Cd2OTe in Pnma was studied in HSE, where its volume of the unit cell equals 366.0 Å³, its number of formula units Z equals 4 and its volume per atom equals 22.87 Å³.
MgWSe4 in P2/c was studied in DFT-LDA, where its cell volume V (12 atoms) equals 269.4 Å³.
Within r²SCAN, Ba2SrSi6N2O12 in P3 is found to have a volume of the conventional unit cell (23 atoms) of 309.3 Å³.
AgCdAl7 in P-3m1 was studied in GGA-PBEsol, where its unit cell volume (18 atoms) equals 301.9 Å³ and its volume per atom equals 16.77 Å³.
Li5BiO in Pnma was studied in r2SCAN+rVV10, where its unit cell volume equals 405.2 Å³, its number of atoms in the cell equals 28 and its volume per atom equals 14.47 Å³.
ZnTiN2 in I-42d was studied in r²SCAN, where its conventional cell volume (16 atoms) equals 191.2 Å³.
Within r²SCAN, Sc6SnS4 in Cmcm is found to have a unit-cell volume of 855.4 Å³ and a number of atoms in the cell of 44.
Within HSE, ZrTiAg2Cu2In2 in P-4m2 is found to have a unit-cell volume (8 atoms) of 138.6 Å³.